Mg6SeS5 (C2/m), N on S's site, site 4g at 0 0.33 0 | r²SCAN with HSE06 band edges | zero-phonon line (ZPL) for electron capture at q = 0: 3.03 eV | E_rel (e⁻ capture at q = 0): 0.91 eV | average vibrational quantum for electron capture by a centre of charge 0: 34 meV | Huang–Rhys factor S (lower bound, electron capture, q = 0): 26.8 | classical ΔEb for nonradiative electron capture at charge 0: 1.23 eV | peak emission energy Eem for electron capture at charge 0 (if radiative): 2.12 eV
Ta5N3 (P321, No. 150) | DFT-r2SCAN | crystal density: 15.50 g/cc | E_compound − E_competing phases: 57 meV atom⁻¹ | atomisation energy per atom: 7.83 eV atom⁻¹ | electronic density of states at the Fermi level N(EF): 0.34 per eV per atom
Cu2NiLa8 (C2/m, No. 12) | DFT-r2SCAN | resistivity–mean free path product along the worst axis: 39.4 ×10⁻¹⁶ Ω m²
CaCN2 (R-3m), O on N's site | DD-RSH-CAM | transition level ε(+1/0) measured from the VBM: 4.14 eV | transition level ε(+1/0) measured down from the CBM: 2.11 eV | transition level ε(0/-1) measured from the VBM: 4.25 eV | transition level ε(0/-1) measured down from the CBM: 1.99 eV
C10H12N2O8S2 (P-1, No. 2) | MS2 | calculated band gap: 3.83 eV
Pd3As2S8 (P-3m1, No. 164) | r²SCAN+rVV10 | conduction-band effective mass: 0.51 m0
a-Ta2O5-SiO2 (36.1 mol% SiO2, balance Ta2O5) | r²SCAN+rVV10 (remark: a learned potential made the glass; this method failed its lab check; its conductivities tend to be low) | kAF (T = 100 K): 0.343 W/(m K) | kAF (T = 150 K): 0.454 W/(m K) | kAF (T = 200 K): 0.534 W/(m K) | kAF (T = 250 K): 0.594 W/(m K) | kAF (T = 400 K): 0.704 W/(m K) | kAF (T = 500 K): 0.743 W/(m K)
C6H3F3 (C2/c, No. 15) | r²SCAN+rVV10 | calculated minimum direct energy gap: 4.81 eV